First-principles data

Q: What does r²SCAN give for CrBaSeO6 (space group C2)?
A: The 46 component of the elastic stiffness tensor in Voigt notation is -23.8 GPa.

Q: What does PBEsol+DMFT give for MnPd2Sn (space group Fm-3m)?
A: The largest long-lived d-shell local moment in the paramagnetic state is 3.942 μ_B and the largest instantaneous d-shell magnetic moment is 4.022 μ_B.